a learned potential, quasi-harmonic to first order, at constant pressure, on a structure that the potential relaxed and DFT didn't run on LuFe2B6 (Immm) finished: Cp at 300 K (MLIP) = 147.6 J/(mol K)
a learned potential, quasi-harmonic to first order, at constant pressure, on a structure that the potential relaxed and DFT didn't run on trigonal Tb₂ZnGa₃ (P3m1) finished: Cp at 300 K (MLIP) = 147.0 J/(mol K)
PET-OMat, quasi-harmonic to first order, at constant pressure, on a structure that the potential relaxed and DFT didn't run on orthorhombic LuMgNi₂B₈ (Amm2) finished: Cp at 300 K (MLIP) = 204 J/(mol K)
a learned potential, quasi-harmonic to first order, at constant pressure, on a structure that the potential relaxed and DFT didn't run on cubic LuNi₂In (Fm3̄m) finished: Cp at 300 K (MLIP) = 98.8 J/(mol K)
a learned potential, quasi-harmonic to first order, at constant pressure, on a structure that the potential relaxed and DFT didn't run on triclinic Cu₄SiAs₂P₆ (P1̄) finished: Cp at 300 K (MLIP) = 286 J/(mol K)
PET-OMAD, quasi-harmonic to first order, at constant pressure (on a structure that the potential relaxed and DFT didn't) run on Cs4BeP2 (R-3m) finished: Cp at 300 K (MLIP) = 170.8 J/(mol K)
a learned potential, quasi-harmonic to first order, at constant pressure, on a structure that the potential relaxed and DFT didn't run on cubic BaRh₄Bi₁₂ (Im3̄) finished: Cp at 300 K (MLIP) = 420 J/(mol K)
PET-OMAD, quasi-harmonic to first order, at constant pressure (on a structure that the potential relaxed and DFT didn't) run on tetragonal ZrNb (P4/nmm) finished: Cp at 300 K (MLIP) = 49.0 J/(mol K)